[r2SCAN] cubic MgRh₂Si (Fm-3m): average QTAIM atomic volume of Mg = 4.6 Å^3, average QTAIM atomic volume of Rh = 18.0 Å^3, average QTAIM atomic volume of Si = 12.1 Å^3
[r²SCAN+rVV10] orthorhombic KYMnSe₃ (Cmcm): average QTAIM atomic volume of K = 21.7 Å^3, average QTAIM atomic volume of Y = 15.1 Å^3, average QTAIM atomic volume of Mn = 14.1 Å^3, average QTAIM atomic volume of Se = 37.6 Å^3
[r2SCAN] tetragonal SrPt₂Ga₂ (P4/nmm): average QTAIM atomic volume of Sr = 17.8 Å^3, average QTAIM atomic volume of Pt = 25.8 Å^3, average QTAIM atomic volume of Ga = 14.8 Å^3
[r²SCAN+rVV10] Tl2YAcSe4 (P2/m): average QTAIM atomic volume of Tl = 32.0 Å^3, average QTAIM atomic volume of Y = 15.9 Å^3, average QTAIM atomic volume of Ac = 25.3 Å^3, average QTAIM atomic volume of Se = 36.2 Å^3
[r²SCAN+rVV10] RbTl3Cl4 (Cmmm): average QTAIM atomic volume of Rb = 27.7 Å^3, average QTAIM atomic volume of Tl = 32.7 Å^3, average QTAIM atomic volume of Cl = 34.2 Å^3
[r2SCAN] monoclinic Ga₃AlN₄ (Cm): average QTAIM atomic volume of Ga = 9.1 Å^3, average QTAIM atomic volume of Al = 3.9 Å^3, average QTAIM atomic volume of N = 14.4 Å^3
[r2SCAN] β-Ta (P42/mnm): average QTAIM atomic volume of Ta = 18.4 Å^3
[r2SCAN] hexagonal ScCu₂Zn₉ (P6/mmm): average QTAIM atomic volume of Sc = 12.2 Å^3, average QTAIM atomic volume of Cu = 13.4 Å^3, average QTAIM atomic volume of Zn = 14.8 Å^3
[r2SCAN] Na2Cu2MnS4 (C2/m): average QTAIM atomic volume of Na = 9.4 Å^3, average QTAIM atomic volume of Cu = 12.0 Å^3, average QTAIM atomic volume of Mn = 10.6 Å^3, average QTAIM atomic volume of S = 26.8 Å^3
[r2SCAN] CaLa2Rh4Sn3 (P-4m2): average QTAIM atomic volume of Ca = 12.8 Å^3, average QTAIM atomic volume of La = 23.3 Å^3, average QTAIM atomic volume of Rh = 24.0 Å^3, average QTAIM atomic volume of Sn = 22.7 Å^3
[r²SCAN+U] monoclinic K₃PuV₂O₈ (C2/m): average QTAIM atomic volume of K = 19.8 Å^3, average QTAIM atomic volume of Pu = 18.9 Å^3, average QTAIM atomic volume of V = 7.6 Å^3, average QTAIM atomic volume of O = 17.6 Å^3
[r2SCAN] monoclinic dipotassium molybdate (K₂MoO₄) (C2/m): average QTAIM atomic volume of K = 19.7 Å^3, average QTAIM atomic volume of Mo = 11.5 Å^3, average QTAIM atomic volume of O = 18.8 Å^3
[r2SCAN] rhombohedral Ni₂Pt₃ (R-3m): average QTAIM atomic volume of Ni = 10.5 Å^3, average QTAIM atomic volume of Pt = 16.1 Å^3
[r2SCAN] tetragonal PbLa₂S₄ (I-42d): average QTAIM atomic volume of Pb = 22.8 Å^3, average QTAIM atomic volume of La = 20.7 Å^3, average QTAIM atomic volume of S = 26.8 Å^3
[r2SCAN] orthorhombic antiperovskite Ca₃PN: average QTAIM atomic volume of Ca = 14.1 Å^3, average QTAIM atomic volume of P = 42.0 Å^3, average QTAIM atomic volume of N = 19.9 Å^3
[r2SCAN] orthorhombic Ca₃AlAs₃ (Pnma): average QTAIM atomic volume of Ca = 14.5 Å^3, average QTAIM atomic volume of Al = 8.1 Å^3, average QTAIM atomic volume of As = 40.1 Å^3